DFT results

formula; space group; method; magnetization M [μB/atom]
AcCrAsO6; No. 5; r2SCAN+U; 0.0